Simulation summary

Hf3Zr3IrAl2 (P-62m) by r2SCAN → cell volume (9 atoms) 184.8 Å³
cobalt palladium antimonide (CoPdSb2) (P-3m1, no. 164) by HSE06 → cell volume (4 atoms) 72.44 Å³, volume per atom 18.11 Å³
Ba3Sb2O7 (I4/mmm, no. 139) by r2SCAN → cell volume 394.6 Å³, number of atoms in the cell 24
lutetium tantalum sulfide (LuTaS4) (P2/c, no. 13) by HSE03 → cell volume (Z = 2) 254.7 Å³
mercury zinc vanadium selenide (Hg8Zn3VSe12) (P1, no. 1) by r2SCAN+rVV10 → cell volume 643.2 Å³, number of atoms in the cell 24
niobium molybdenum oxide (Nb2MoO8) (P1, no. 1) by HSE06 → cell volume 153.7 Å³, number of formula units Z 1
Ba-Mg-Tl compound BaMg2Tl2 (I4/mmm, no. 139) by r2SCAN → cell volume (10 atoms) 301.8 Å³
TiS (P-6m2) by r2SCAN → cell volume (Z = 1) 29.66 Å³, volume per atom 14.83 Å³